Simulation summary

Q: What does r2SCAN give for HoNiAl₄ (space group Cmcm)?
A: The colour parameter L* is 80, the a* value is -1, the b* value is -1 and the C*ab is 1.

Q: What does r2SCAN+rVV10 give for CaY₄Bi₅ (space group Immm)?
A: The colour parameter L* is 64, the a* value is 3, the b* value is -5 and the C*ab is 6.

Q: What does r2SCAN give for Ba₂AuZn₃Al₄ (space group P4̄m2)?
A: The colour parameter L* is 79, the a* value is 0.00, the b* value is 2 and the C*ab is 2.

Task: estimate the r2SCAN result for LiTa₃B₈ (space group P6/mmm).
Answer: colour parameter L* 76, a* value 2, b* value -1 and C*ab 3

Task: estimate the r2SCAN result for Nb₆OsPt (space group Pm3̄).
Answer: colour parameter L* 85, a* value -1, b* value 3 and C*ab 3

Task: estimate the r2SCAN result for Ba₄Pt₂Au (space group I4̄2d).
Answer: colour parameter L* 65, a* value 25, b* value 15 and C*ab 30

Task: estimate the r2SCAN result for Hf5GaSb3 (space group P63/mcm).
Answer: colour parameter L* 79, a* value -1, b* value 8 and C*ab 8

Q: What does r2SCAN give for RhPd₂Pt (space group P4/mmm)?
A: The colour parameter L* is 89, the a* value is 0.00, the b* value is 3 and the C*ab is 3.

Task: estimate the r2SCAN result for MgAgAs (space group Pnma).
Answer: colour parameter L* 74, a* value 1, b* value -5 and C*ab 5

Q: What does r2SCAN give for CaLa₂Pd₄Ga₂ (space group C2/m)?
A: The colour parameter L* is 77, the a* value is 2, the b* value is 8 and the C*ab is 8.

Q: What does r2SCAN give for Ca₂Au₇Ga (space group P4̄m2)?
A: The colour parameter L* is 81, the a* value is 2, the b* value is 15 and the C*ab is 16.

Task: estimate the r2SCAN+rVV10 result for SrPtBi₂ (space group Cmcm).
Answer: colour parameter L* 73, a* value 2, b* value 4 and C*ab 4

Q: What does r2SCAN give for Zr₂FeAg (space group P4/mmm)?
A: The colour parameter L* is 76, the a* value is -2, the b* value is 4 and the C*ab is 4.

Task: estimate the r2SCAN result for Heusler Ru2HfSn (space group Fm-3m).
Answer: colour parameter L* 77, a* value -1, b* value 8 and C*ab 8

Task: estimate the r2SCAN result for Sc₃Ir₃Ge₂Si (space group P6̄2m).
Answer: colour parameter L* 72, a* value 7, b* value 4 and C*ab 8

Q: What does r2SCAN give for ordered Zn₂Ga₀.₅Al₀.₅ (space group F4̄3m)?
A: The colour parameter L* is 97, the a* value is 0.00, the b* value is 1 and the C*ab is 1.

Q: What does r2SCAN give for Y₄Rh₂Ag (space group R3̄m)?
A: The colour parameter L* is 73, the a* value is 7, the b* value is 7 and the C*ab is 10.

Task: estimate the r2SCAN result for BaCa5Mg6 (space group Cmmm).
Answer: colour parameter L* 80, a* value -2, b* value -2 and C*ab 3

Task: estimate the r2SCAN result for Ni₉SnSb₂ (space group P4/mmm).
Answer: colour parameter L* 82, a* value 1, b* value 13 and C*ab 13

Task: estimate the r2SCAN result for Sc5Au3 (space group P63/mcm).
Answer: colour parameter L* 75, a* value 5, b* value 5 and C*ab 7

Q: What does r2SCAN give for Ca₂Pd₂Zn₃ (space group C2/m)?
A: The colour parameter L* is 84, the a* value is 0.00, the b* value is 17 and the C*ab is 17.

Q: What does r2SCAN give for Zr₅Ru₄In (space group P4/mmm)?
A: The colour parameter L* is 78, the a* value is 2, the b* value is 3 and the C*ab is 4.

Q: What does r2SCAN give for Sr₂ScRh₄As₃ (space group P4̄m2)?
A: The colour parameter L* is 72, the a* value is 5, the b* value is -2 and the C*ab is 5.

Q: What does r2SCAN give for CaPtCd₂ (space group Pnma)?
A: The colour parameter L* is 80, the a* value is 4, the b* value is 10 and the C*ab is 10.